First-principles data

Si3Ge2Sn (space group P3m1); PBEsol; unit cell volume (6 atoms): 138.0 Å³; volume per atom: 22.99 Å³
HfTaGe (space group P4/nmm); PBEsol; cell volume V (Z = 2): 107.3 Å³